Calculated properties

formula  space group  functional  volume [Å³ per atom]
trigonal Na₂Fe₂Ru₂O₉  P3̄c1, No. 165  r2SCAN  10.7